Simulation summary

GGA-PBEsol predicts that CuGa5Se8 [P-42m] has a cell volume of 328.0 Å³ and a number of formula units Z of 1. GGA-PBE gives SnGe [F-43m, No. 216] a unit cell volume of 239.3 Å³ and a number of formula units Z of 4. optB88-vdW predicts that Rb2ZrClBr5 [I4mm, No. 107] has a unit cell volume of 591.1 Å³ and a number of atoms in the cell of 18. r²SCAN gives Tl4BSe2SCl [Cm, No. 8] a cell volume of 536.6 Å³, a number of atoms in the cell of 18 and a volume per atom of 29.81 Å³. HISS gives TaRu4Al3 [P4/mmm, No. 123] a unit cell volume (Z = 1) of 109.0 Å³ and a volume per atom of 13.62 Å³. GGA-PBEsol gives Li3P2 [R-3m] a cell volume V (hexagonal axes) of 220.8 Å³ and a number of formula units Z of 3. r²SCAN gives Na2Hg2TeSe [C2/m, No. 12] a volume of the unit cell of 746.4 Å³ and a number of formula units Z of 4. WC gives L21 ZrCu2In a cell volume V (Z = 4) of 256.6 Å³ and a volume per atom of 16.04 Å³.